Calculated properties

Within r2SCAN+rVV10 shifted to the HSE06 gap, C₁₁H₁₆Cu₃N₆OS₃ (P1̄, triclinic) is found to have a calculated onset above band gap of 0.02 eV, an onset of direct absorption at 10 per μm of 2.90 eV, a direct absorption at 589 nm of 0.00 per μm and an efficiency of an ideal solar cell 0.5 μm thick by direct absorption of 10.7 %.
La₂AlLuO₆ (Pm, monoclinic) was studied in WC (remark: doubtful), where its hole mass (harmonic mean over directions) equals 1.957 m_e.
Within DFT (r2SCAN), Nb₂CrSi₂ (P4/mbm, tetragonal) is found to have a states at the Fermi level per eV per atom of its element (Nb 4d) of 0.65, a states at the Fermi level per eV per atom of its element (Cr 3d) of 0.65 and a states at the Fermi level per eV per atom of its element (Si 3p) of 0.047.
Within r2SCAN+rVV10, amorphous Sb43Se57 (remark: a learned potential made the glass; this method failed its lab check; its conductivities tend to be low) is found to have a Allen-Feldman thermal conductivity (600 K) of 0.198 W/(m K).
Within optB86b-vdW, TaAg₄ (I4/m, tetragonal) is found to have a formation energy of 0.35 eV per atom.
Within r2SCAN+rVV10 with HSE06 band edges, Al_Si in chalcopyrite ZnSiSb₂ (in the growth that favours it most) is found to have a formation energy with Fermi level at valence band top (charge 0) of 0.20 eV and a formation energy with Fermi level at valence band top (charge -1) of 0.21 eV.
V₅Se₆ (P3̄1m, trigonal) was studied in r2SCAN+rVV10, where its density equals 5.84 g/cm³, its energy above competing phases equals 9 meV/atom and its cohesive energy equals 4.77 eV/atom.
ZrTi₂MoZn₂ (Cmmm, orthorhombic) (-3% uniaxial strain along [001]) was studied in HSE12s, where its volume equals 16.6 Å³ per atom.
Within r2SCAN+rVV10, Na₃Sc₂PuTe₆ (C2/m, monoclinic) is found to have an energy above hull of 7 meV/atom, a cohesive energy of 3.93 eV/atom, a density of 5.43 g/cm³ and a formation energy with spin-orbit coupling of -1.374 eV/atom.
GaTeI (Pnnm, orthorhombic) was studied in hybrid DFT (HSE06), where its calculated band gap equals 2.35 eV.
NaYbMnO₃ (Cmcm, orthorhombic) was studied in r2SCAN+U, where its formation energy equals -2.35 eV per atom.
MnFe₇ (Fm3̄m, cubic) was studied in DFT (r2SCAN), where its density equals 7.44 g/cm³, its energy above competing phases equals 123 meV/atom, its cohesive energy equals 4.36 eV/atom and its states at Fermi level equals 0.71 per eV per atom.